Simulation summary

Compound & Space group & System & Functional & Remark & Result \\
\hline
nickel gallate & P4122, No. 91 & - & r²SCAN+U and PBEsol+U & - & electronic permittivity 4.44; ionic permittivity 5.78; refractive index 2.11; birefringence 0.001; reflectance below the gap 0.127; electronic polarisability 9.00 Å³ per formula unit \\
BP2Ti6 & P-62m, No. 189 & H_{i}^× defect, 27-atom supercell, elemental reference states & HSE & doubtful: it includes the strain energy of another functional's geometry & defect formation energy -0.22 eV \\
Cd3MgS2Te2 & Cm, No. 8 & - & PET-MAD-S 1.6+D3(BJ) (machine-learned potential) & - & lowest optical phonon at the zone centre (negative if imaginary) 26.74 cm⁻¹ \\
Fe3MnMoTa & P63mc, No. 186 & - & r²SCAN & - & net moment 0.00 μB/atom \\
Hf2N2O & P21/m, No. 11 & - & r²SCAN & - & bulk modulus 183 GPa \\
Ba2P2Zn & Cmc21, No. 36 & - & r²SCAN+rVV10 shifted to the HSE06 gap & - & refractive index at long wavelengths 2.93; electronic permittivity 8.58; refractive index at 589 nm 3.35; birefringence at long wavelengths 0.147; birefringence at 589 nm 0.143; onset of direct absorption at 1 per μm 1.45 eV \\
BaCuIrSr & R3m, No. 160 & - & r²SCAN+rVV10 & metallic, and in good metals electrons carry most of the heat & bulk over shear modulus 2.64; longitudinal sound speed 2.63 km/s; transverse sound speed 1.32 km/s; mean sound speed 1.48 km/s; Debye temperature 138 K; minimum lattice thermal conductivity 0.29 W/(m K) \\
Ga4NiRh3Sr2 & P-4m2, No. 115 & - & r²SCAN & - & shear modulus 31.8 GPa; Young's modulus 86.4 GPa; Poisson ratio 0.36; density 7.32 g/cm³; hydrostatic bulk modulus 102 GPa; universal anisotropy index 0.25 \\
HfMo2O5 & Pm-3n, No. 223 & - & r²SCAN & the magnetic order is undecided & largest atomic moment 0.31 μB; magnetisation 0.14 T; size of the spin polarisation at Fermi level 60 %; lead of parallel spins over the best other order 0.0 meV per magnetic atom \\
InOsO4 & P21/c & - & r²SCAN & - & energy of formation -1.41 eV/atom \\
LiO2Ta & P63/mmc, No. 194 & - & GGA-PBEsol & - & elastic Debye temperature 535.1 K \\
AcIrOSb & P4/nmm, No. 129 & - & r²SCAN & - & plasma frequency 3.02 eV; rms Fermi velocity 4.86 ×10⁵ m/s; resistivity times mean free path 26.8 ×10⁻¹⁶ Ω m²; lowest plasma frequency 0.83 eV; highest plasma frequency 3.65 eV; resistivity times mean free path along best axis 18.4 ×10⁻¹⁶ Ω m² \\
In2O6ScY & P1, No. 1 & - & M08-HX & - & computed smallest direct gap 7.109 eV \\
Ca2BeGe2O7 & P-421m & - & r²SCAN & - & rms displacement at 298 K (O, c) 0.093 Å \\
Al4Ga3MgSr2 & P-4m2, No. 115 & - & r²SCAN & - & plasma frequency 3.62 eV; rms Fermi velocity 7.41 ×10⁵ m/s; resistivity times mean free path 29.6 ×10⁻¹⁶ Ω m²; lowest plasma frequency 1.48 eV; highest plasma frequency 4.30 eV; resistivity times mean free path along best axis 21.3 ×10⁻¹⁶ Ω m² \\
chromium trifluoride & R-3c, No. 167 & - & r²SCAN+U & - & vibrational free energy (50 K) 63 meV/atom; vibrational free energy (100 K) 61 meV/atom; vibrational free energy (200 K) 53 meV/atom; vibrational free energy (298 K) 37 meV/atom; vibrational free energy (600 K) -49 meV/atom; vibrational free energy (1000 K) -219 meV/atom \\